Calculated properties

| compound | space group | theory | number of electrons in occupied 6p states per Tl atom | occupied Tl 6p band center relative to the Fermi level [eV] |
|---|---|---|---|---|
| Ba₄Cd₃Tl | I4/mmm, tetragonal | DFT (r2SCAN) | 3.2 | -0.86 |